Simulation summary

PBEsol gives IrCoCuAl [F-43m] a unit cell volume of 195.5 Å³, a number of atoms in the cell of 16 and a volume per atom of 12.22 Å³.
r²SCAN gives Al4PN3 [P-43m] a unit cell volume (8 atoms) of 100.6 Å³ and a volume per atom of 12.57 Å³.
PET-OMAD-S (machine-learned potential) predicts that Pb3SnS2Se2 [Pmm2] has a unit cell volume of 212.5 Å³, a number of atoms in the cell of 8 and a volume per atom of 26.57 Å³.
WC gives InAlSe2 [C2/c] a unit cell volume of 398.6 Å³ and a number of formula units Z of 4.
r²SCAN predicts that RuAuBi2O6 [R3] (remark: doubtful) has a unit cell volume (hexagonal axes) of 426.7 Å³ and a number of atoms in the cell of 30.
PET-OMat-S (machine-learned potential) gives TiCoGe [P-6m2] a unit cell volume of 41.23 Å³ and a number of atoms in the cell of 3.
GFN1-xTB (tight binding) gives In5GaAl2N8 [Cm] a unit cell volume of 492.4 Å³, a number of formula units Z of 2 and a volume per atom of 15.39 Å³.
r²SCAN+SOC predicts that RuPt2RhAl2 [P-4m2] has a unit cell volume (Z = 1) of 100.8 Å³.
PBEsol gives CdHgSTe [P3m1] a unit cell volume of 117.7 Å³ and a number of formula units Z of 1.
r²SCAN+rVV10 predicts that C6H13N3O9S2 [P-1] has a unit cell volume (66 atoms) of 620.4 Å³ and a volume per atom of 9.400 Å³.
PET-OMAD-S (machine-learned potential) predicts that A15 Zr3Sn has a unit cell volume (Z = 2) of 171.8 Å³.
HSE12s gives W3Co [Pm-3n] (remark: doubtful) a unit cell volume (Z = 2) of 121.1 Å³.
r²SCAN gives HgAl2Te4 [C2/m] a unit cell volume of 473.9 Å³ and a number of atoms in the cell of 14.
r²SCAN+rVV10 predicts that Na3Bi4O4Cl7 [I4/mmm] has a unit cell volume of 720.4 Å³ and a number of atoms in the cell of 36.
PBEsol gives Ag2La2Si3O10 [I4/mmm] a unit cell volume (Z = 2) of 372.0 Å³.
r²SCAN+rVV10 predicts that KTmGeCl6 [P312] has a unit cell volume (9 atoms) of 264.1 Å³ and a volume per atom of 29.34 Å³.
r²SCAN gives Y3CuTe5 [Cmcm] a unit cell volume of 1184 Å³ and a number of atoms in the cell of 36.
r²SCAN gives SrSn4 [Cmcm] a unit cell volume of 579.6 Å³, a number of atoms in the cell of 20 and a volume per atom of 28.98 Å³.
r²SCAN predicts that TiTaSi2P2 [P4mm] has a unit cell volume (Z = 1) of 89.22 Å³.
HSE06 gives Nb5Si3 [I4/mcm] a unit cell volume (32 atoms) of 509.0 Å³ and a volume per atom of 15.91 Å³.
r²SCAN+rVV10 predicts that RbLuOF2 [P4/mmm] has a unit cell volume of 82.45 Å³, a number of formula units Z of 1 and a volume per atom of 16.49 Å³.
r²SCAN gives zinc-blende CrS a unit cell volume (Z = 4) of 167.2 Å³.
r²SCAN predicts that U3Os3Pt2Si [R3m] has a unit cell volume (hexagonal axes, Z = 6) of 953.1 Å³.
PBE gives β-TaNO [P21/c] a unit cell volume of 130.7 Å³ and a number of atoms in the cell of 12.
RPBE predicts that ordered In0.75Sc0.25N [R3m] has a unit cell volume (hexagonal axes) of 391.4 Å³, a number of atoms in the cell of 24 and a volume per atom of 16.31 Å³.
HSE12 predicts that Pb2MnTeO6 [Fm-3m] (remark: not the ground state) has a unit cell volume (Z = 4) of 526.6 Å³.
PBEsol gives Ca3Ag3As2P [P-62m] a unit cell volume of 181.3 Å³, a number of atoms in the cell of 9 and a volume per atom of 20.14 Å³.
r²SCAN gives RbInGeBr6 [P312] a unit cell volume (9 atoms) of 335.7 Å³ and a volume per atom of 37.30 Å³.
PBE predicts that Ga5AlN5As [Cm] has a unit cell volume of 318.0 Å³ and a number of atoms in the cell of 24.
HSEsol predicts that In2GeTe4 [I-4] has a unit cell volume (Z = 2) of 497.0 Å³.
PBE predicts that CsLiWO4 [F-43m] has a unit cell volume (Z = 4) of 626.1 Å³ and a volume per atom of 22.36 Å³.
r²SCAN predicts that TaZnAl2 [P4/mmm] has a unit cell volume of 60.94 Å³ and a number of atoms in the cell of 4.